DFT results

Sr3SiCl2 (C2/m, No. 12), selenium atom occupying a chlorine lattice site, on 1 of 10 sublattice sites / SCAN+rVV10 (remark: doubtful: it includes the strain energy of another functional's geometry) / substitution energy E_sub: 0.00 eV
TiTaSn4 (I4/mcm), Nb substituting for Ti, 1 in 4 / DFT-PBEsol / substitution energy E_sub: 0.54 eV
zirconium tungsten titanium telluride Zr2WTiTe8 (P-1, No. 2), scandium atom occupying a zirconium lattice site, on 1 of 6 sublattice sites / hybrid DFT (HSE06) (remark: doubtful: it includes the strain energy of another functional's geometry) / substitution energy E_sub: -0.44 eV
Ge2Si5C (Amm2, No. 38), boron atom occupying a carbon lattice site, on 1 of 4 sublattice sites / hybrid DFT (HSE06) / substitution energy E_sub: -1.30 eV